Simulation summary

| crystal | symmetry | method | result |
|---|---|---|---|
| Si4TaZr5 | P4/m, tetragonal | vdW-DF3-opt1 | unit-cell volume (10 atoms) 178.8 Å³; volume per atom 17.88 Å³ |
| SmTh | Fd-3m, cubic | r²SCAN | unit-cell volume (32 atoms) 1044 Å³; volume per atom 32.63 Å³ |
| SSeSn | P6_3mc, hexagonal | r2SCAN+rVV10 | unit-cell volume (Z = 2) 148.6 Å³; volume per atom 24.77 Å³ |
| Hg4Zn3Se2Te5 | R3m | Stillinger-Weber (force field) | unit-cell volume (hexagonal axes, 42 atoms) 1243 Å³ |